Calculated properties

Compound, Symmetry, System, Functional, Remark, Result, experiment
HgNiF6, R-3, -, r2SCAN+U, -, in-plane (ab) hole effective mass 4.5 m₀; effective hole mass along the crystallographic c axis 7.5 m₀, -
Pt7Zn, Fm-3m, -, r²SCAN, -, formation energy per atom -0.21 eV/atom, -
orthorhombic Y5Si2Sb2, Cmce, -, r²SCAN, -, shear modulus 39 GPa; modulus of elasticity 96 GPa, -
monoclinic Cu2HgSiTe3Se, Cm, at a temperature of 300 K, r2SCAN+rVV10, -, cubic anharmonic force as a percentage of the harmonic force at classical thermal displacements 23; percent 4-phonon contribution to τ⁻¹ of heat-carrying phonons 22; off-diagonal contribution to lattice thermal conductivity in percent 5, -
AgMgF3, R-3c, -, r²SCAN, -, formation energy per atom -2.77 eV/atom, -
orthorhombic GaAl3O6, Pna2_1, -, Boltzmann equation in r2SCAN, -, "coherence fraction κ_C/(κ_P + κ_C) at 300 K from r2SCAN BTE calculations 13.14 %; highest-to-lowest directional ratio of lattice thermal conductivity κ_l at 300 K obtained by solving the BTE with r2SCAN force constants 1.51; lattice thermal conductivity along the least conductive direction at 300 K (BTE, r2SCAN) 5.18 W/(m K); mean phonon Γ/ω at 300 K (r2SCAN BTE) 1.41 %; directionally averaged lattice thermal conductivity κ_L at 300 K from the r2SCAN phonon BTE 6.36 W/(m K); r²SCAN κ_l,avg at T = 300 K and grain size d = 20 nm 3.1 W/(m K)", -
rhombohedral SrAl3(BO3)4, R32, -, r²SCAN, -, ΔE_hull 64 meV per atom; atomisation energy per atom 6.44 eV/atom; ρ 3.58 g/cm³, -
orthorhombic Ag2S, P2_12_12_1, -, r²SCAN, -, closest Ag–S contact distance 2.55 Å, -
rhombohedral NaNpI6, R-3, -, r2SCAN+U, -, ΔE_hull 143 meV per atom; ρ 4.88 g/cm³, -
tetragonal YNi2Cu4, I4/mmm, -, r²SCAN, -, 11 component of the elastic stiffness tensor in Voigt notation 194 GPa; 12 component of the elastic stiffness tensor in Voigt notation 143 GPa; 13 component of the elastic stiffness tensor in Voigt notation 87.9 GPa; 33 component of the elastic stiffness tensor in Voigt notation 257 GPa; 44 component of the elastic stiffness tensor in Voigt notation 48.5 GPa; 66 component of the elastic stiffness tensor in Voigt notation 68.6 GPa, -
tetragonal Hf4PtAl, I422, -, r²SCAN, -, N_5d(E_F) of Hf in states/(eV·Hf atom) 1.09; N_5d(E_F) of Pt in states/(eV·Pt atom) 0.25; N_3p(E_F) of Al in states/(eV·Al atom) 0.32, -
triclinic C12H12Cl2CoN2, P-1, -, r2SCAN+rVV10, -, avg. Bader charge (N) -1.36 e; avg. Bader charge (H) 0.07 e; avg. Bader charge (Co) 1.21 e; avg. Bader charge (C) 0.17 e; avg. Bader charge (Cl) -0.69 e, -
triclinic Ga7AlO12, P-1, n-type conduction, HSE06+SOC, -, thermoelectric power (TEP) at 300 K with doping of 1e+18 per cubic centimetre -335 uV/K; thermoelectric power (TEP) at 300 K with doping of 1e+19 per cubic centimetre -152 uV/K; thermoelectric power (TEP) at 300 K with doping of 1e+20 per cubic centimetre -42 uV/K, -
rhombohedral Na2MnGeF6, R3, -, r2SCAN+U, -, K_0 51 GPa, -
trigonal PbMgS2, P3m1, -, optB86b-vdW, -, average electron effective mass 0.50 m₀, -
monoclinic CuMn2O3, C2/m, -, r2SCAN+U, -, ρ 5.27 g/cm³; decomposition energy (negative if stable) 63 meV per atom; electronic density of states at the Fermi level N(E_F) 0.08 per eV per atom, -
orthorhombic AgZn2Ga3, Fddd, -, r²SCAN, -, L* (CIELAB colour) 90; a* value 0.00; b* (CIELAB color) 0.00; CIELAB chroma 0.00, -
monoclinic Tl3Pu2SbSe6, C2/m, -, r2SCAN+rVV10, -, ΔE_hull 4 meV per atom; atomisation energy per atom 3.84 eV/atom; ρ 7.99 g/cm³; energy of formation including the spin-orbit interaction -1.003 eV/atom, -
Cs2Er2NpSe6, C2/m, -, r2SCAN+rVV10, 4f levels left out, ΔE_hull 0.0 meV per atom; ρ 5.84 g/cm³; total magnetization excluding 4f moments 0.00 μB per formula unit, -
cubic Tm8Ru3Pt21, Fm-3m, boron in an interstitial position, r²SCAN, 4f moments left out, interstitial boron binding energy 2.92 eV; ΔV_rel(B_i) 3.6 Å³; Δμ_tot of the cell upon incorporation of a single B atom -2.78 Bohr magnetons, -
tetragonal Rb2KAgO, P4/mmm, -, r2SCAN+rVV10, -, density-of-states mass of conduction electrons 0.63 m₀; effective conduction band density of states (300 K) 1.3e+19 cm⁻³; energy of the next conduction band above the lowest one 1.88 eV; hole mass 1.6 m₀; m_dh* 5.7 m₀; effective valence band density of states (300 K) 3.4e+20 cm⁻³, -
trigonal AcNiOsO6, P312, -, r2SCAN+U, -, m_e* in the ab plane 3.1 m₀; effective mass of electrons along the crystallographic c axis 3.1 m₀, -
orthorhombic ZrO2, Pbca, -, r²SCAN, -, ΔE_hull 61 meV per atom; atomisation energy per atom 7.47 eV/atom; ρ 5.11 g/cm³, "ZrO2 (phase not stated): cohesive energy = 7.6 eV per atom, density = 5.9 g/cm³ (ceramic, given as specific gravity)"
Ruddlesden–Popper Nd2Ti2O5S2, -, "magnesium atom occupying a neodymium lattice site, growth conditions giving the lowest defect formation energy", r2SCAN with HSE06 band edges, further charges may be stable, energy of defect formation with the Fermi level at the gap centre 1.50 eV, -